Simulation summary

C15H16N4O2 [P-1, No. 2] by r2SCAN+rVV10 -> formation energy per atom -0.2 eV/atom
MgP2O6 [C2/c], Cl on O's site, site 8f at 0.03 0.38 0.4, in the growth that favours it most by r2SCAN with HSE06 band edges -> formation energy for EF in the middle of the band gap 1.94 eV
NaFeAuI5 [C2/c, No. 15] by r2SCAN + SOC -> m_orb(Fe) for M ∥ b 0.118 μ_B
CuGa2AsSe2 [Cmc21, No. 36], (010) slab, 10.3 Å film by SOGGA -> computed band-gap energy 0.8 eV
C14H10N4S4 [C2/m, No. 12], -2.4% uniaxial strain along [001] by r2SCAN+D3(BJ) -> cell length a 27.73 Å, lattice constant b 3.245 Å, c 7.747 Å, density 1.752 g/cm^3, mean NN distance 1.202 Å, shortest H–neighbor distance in the first coordination shell 1.021 Å
amorphous As27Ge18Se55 by r2SCAN+rVV10 (remark: a learned potential made the glass; this method failed its lab check; its conductivities tend to be low) -> κAF at 100 K 0.129 W m-1 K-1, κAF at 150 K 0.138 W m-1 K-1, κAF at 200 K 0.142 W m-1 K-1, κAF at 250 K 0.144 W m-1 K-1, κAF at 400 K 0.146 W m-1 K-1, κAF at 500 K 0.147 W m-1 K-1
WNi6Pt5 [Immm, No. 71] by r²SCAN -> zz component of the W electric-field-gradient tensor in its principal axis system 15.0 ×10²¹ V/m², tungsten electric field gradient (EFG) asymmetry parameter 0.18
Li5ScPd6 [Cmmm, No. 65] by r²SCAN -> σ_abs/V for a small spherical nanoparticle in water at λ = 400–700 nm 21 μm²/μm³, σ_abs/V for a small spherical nanoparticle in water at λ = 700–1350 nm 5.8 μm²/μm³